DFT results

Task: estimate the SCAN result for Nb2GaC (R3m).
Answer: unit cell volume (hexagonal axes) 173.6 Å³ and number of atoms in the cell 12